DFT results

Compound, Symmetry, Theory, Result
trigonal Pb5CdSeTe5, "P3m1, #156", r2SCAN, volume of the conventional unit cell (12 atoms) 393.3 Å³
monoclinic Rb2KTlBr4, "P2/m, #10", N12, volume of the conventional unit cell (8 atoms) 314.1 Å³
SnGe4C, I-4m2, r2SCAN, volume of the conventional unit cell (Z = 2) 247.5 Å³
orthorhombic TiTaO4, "Cmmm, #65", MACE-MPA-0 (machine-learned potential), volume of the conventional unit cell 137.1 Å³; number of formula units Z 2
hexagonal ordered Hf0.5Zr0.5B2, "P6/mmm, #191", HISS, volume of the conventional unit cell (6 atoms) 59.58 Å³
monoclinic MnFe3Ni2, "C2/m, #12", MACE-MPA-0 (machine-learned potential), volume of the conventional unit cell (Z = 4) 272.5 Å³; volume per atom 11.35 Å³
rhombohedral Y2GeS, "R-3m, #166", PBEsol, volume of the conventional unit cell (hexagonal axes) 270.3 Å³; number of atoms in the cell 12
tetragonal BaFe9Ge2, "I41/amd, #141", PBE, volume of the conventional unit cell 688.8 Å³; number of formula units Z 4; volume per atom 14.35 Å³